Calculations on Na2Li2MnO4 (C2/m) with r²SCAN+U yield a nearest neighbours (Li–O) of 1.86 Å, a nearest neighbours (Mn–O) of 1.92 Å and a nearest neighbours (Na–O) of 2.27 Å.
With r²SCAN + SOC, we obtain for holes in HfZr3S8 (R-3m) (remark: The undoped crystal's own electrons and holes change the coefficient by 10 μV/K or more up to 10¹⁸ per cm³ at 900 K, and the second set's often at heavier doping and lower temperature too. Those values hang on the gap, and on giving electrons and holes the same relaxation time. r2SCAN usually makes a gap too narrow. HSE06 gives these bands a gap of 1.60 eV) a Seebeck coefficient at 900 K (doping 1e+18 per cm³) of 601 μV/K, a Seebeck coefficient at 900 K (doping 1e+19 per cm³) of 527 μV/K, a Seebeck coefficient at 900 K (doping 1e+20 per cm³) of 332 μV/K and a Seebeck coefficient at 900 K (doping 1e+21 per cm³) of 147 μV/K.
With r²SCAN, we obtain for LuCu4In (F-43m) ((001)-plane biaxial strain: +3.6%) a volume of 15.6 Å³/atom.
With r²SCAN, we obtain for Ni2RuInB (P4/mmm) a states at the Fermi level of 0.20 per eV per atom.
Calculations on electrons in YBS3 (P21/c) with HSE06 + SOC yield a Seebeck coefficient at 900 K (doping 1e+18 per cm³) of -723 μV/K, a Seebeck coefficient at 900 K (doping 1e+19 per cm³) of -525 μV/K, a Seebeck coefficient at 900 K (doping 1e+20 per cm³) of -328 μV/K and a Seebeck coefficient at 900 K (doping 1e+21 per cm³) of -142 μV/K.
Calculations on Fm-3m Al(100) on Fdd2 Y3Ge5(001) with r²SCAN+rVV10 yield a work of separation of 2.14 J/m², a shortest distance across of 2.62 Å and a contact potential of 0.0297 eV.
Calculations on MnCr2GeSe6 (R3) with r²SCAN+U and HSE06 yield a strongest infrared line of 258 cm-1, a strongest infrared line's intensity of 722 km/mol, a total infrared intensity of 2674 km/mol and a highest polar longitudinal frequency of 272 cm-1.
With r²SCAN, we obtain for LaYCu2GeSi (P3m1) (remark: metallic, and in good metals electrons carry most of the heat) a bulk over shear modulus of 1.60, a longitudinal sound speed of 5.20 km/s, a transverse sound speed of 3.03 km/s, a mean sound speed of 3.36 km/s, a Debye temperature of 367 K and a minimum lattice thermal conductivity of 0.84 W/(m K).
Calculations on Nb2FeRuSb2 (Pm) with r²SCAN yield an energy above hull of 15 meV/atom, a cohesive energy of 5.20 eV/atom, a density of 8.80 g/cm³ and a formation energy with spin-orbit coupling of -0.376 eV/atom.
Calculations on the (011) surface of ThCr2B6 (Immm) (ending in B over Th) with r²SCAN yield a work function of 3.27 eV.
Calculations on YScIn2N4 (I-4m2) ((001)-plane biaxial strain: +1.5%) with LDA yield a calculated smallest direct gap of 1.318 eV.
Calculations on Li2CaPaS4 (I-4m2) with r²SCAN yield a cohesive energy of 4.81 eV/atom, a density of 4.01 g/cm³ and a formation energy with spin-orbit coupling of -1.879 eV/atom.
With r²SCAN, we obtain for ZnGa4As4S (R3m) a calculated least direct gap of 1.04 eV.
With HSE, we obtain for OsSi2 (Cmce) a calculated least direct gap of 1.56 eV.
Calculations on Sr2CaNSb (Imma) with SevenNet-0+D3(BJ) (machine-learned potential) yield a volume of 25.6 Å³/atom.
Calculations on BaMgB2O5 (C2) with r²SCAN (remark: without LO-TO splitting) yield a top optical phonon of 1377 cm-1.
With r²SCAN+rVV10, we obtain for amorphous GeSbTe (atomic ratio Ge:Sb:Te = 39:20:41) (remark: a learned potential made the glass) a density of 5.644 g/cm³, a Young's modulus of 30.317 GPa, a mean coordination of 3.040, a mean bond length of 2.723 Å and a formation energy of 0.074 eV/atom.
Calculations on LaIn(AsO4)2 (I-4) (temp. 300 K) with r²SCAN yield a lattice thermal conductivity of 1.9 W/(m K), an isotopically pure lattice thermal conductivity of 1.9 W/(m K), a lattice thermal conductivity in 100 nm grains of 1.7 W/(m K), a lattice thermal diffusivity of 0.76 mm²/s, an isochoric heat capacity of 2.54 MJ/(m³ K) and a heat capacity weighted anharmonic linewidth percent of frequency of 2.9.
With HSE, we obtain for C on O's site next to Ge on Zr's site in monoclinic ZrO2 (P21/c) (remark: the host may rearrange around C_O–Ge_Zr(+6); C_O–Ge_Zr(+6) may not be converged; C_O(+6) may not be converged) a binding energy (positive if they attract) (Fermi level at the host's own trapped hole's level) of 0.60 eV.
With PBEsol+SOC, we obtain for Fe2Pt3Co (C2/m) a net moment of 1.51 μB/atom.
Calculations on Rb2KTaSe4 (I-42m) with r²SCAN+rVV10 yield a distance to the next valence band of 0.00 eV.
Calculations on AlPO4 (10-10) (P3121) covered by Ta5Si3 (101) (I4/mcm) with r²SCAN+rVV10 yield a shortest distance across of 1.96 Å.
Calculations on Mn3SnO8 (P2) with r²SCAN+U yield an energy above hull of 59 meV/atom, a density of 5.80 g/cm³ and a formation energy with spin-orbit coupling of -1.811 eV/atom.
With r²SCAN with HSE06 band edges, we obtain for a Zn vacancy in ZnPtF6 (R-3) (in the growth environment that most promotes this defect) (remark: further charges may be stable) a formation energy with Fermi level in mid gap of 0.87 eV.
Calculations on a Si-on-Al antisite in alpha-LiAlSi2O6 with HSE yield a transition level above valence band (+1/-1) of 6.09 eV and a transition level below conduction band (+1/-1) of 1.45 eV.
Calculations on Sr3Ga3Ge2SbO14 (P321) with r²SCAN (remark: signs depend on the cell's orientation) yield a piezoelectric strain coefficient (d11) of -4.9 pC/N and a piezoelectric strain coefficient (d14) of -0.7 pC/N.
Calculations on YCo2B2 (Fddd) (lattice parameters set to YIr2B2 values) with r²SCAN yield a density of states within about 0.2 eV of the Fermi level of 0.494 states/eV per atom.
With r²SCAN, we obtain for T2-Mo5SiB2 a wavelength (dip in reflectance) of 400 nm and a reflectance (dip in reflectance) of 45 %.
Calculations on Ag3ZrCl8 (C222) with r²SCAN+rVV10 yield an energy of formation of -1.25 eV/atom.
Calculations on Sr3Cu2O6 (I4/mmm) with r²SCAN yield a Curie Weiss temperature of -260 K.
Calculations on GaZrCN (R3m) with GGA-PBEsol yield a hole mass (harmonic mean over directions) of 0.285 m_e.
Calculations on CaVAs2O7 (P21/c) with r²SCAN+U yield a nearest neighbours (V–O) of 1.62 Å, a nearest neighbours (As–O) of 1.67 Å and a nearest neighbours (Ca–O) of 2.29 Å.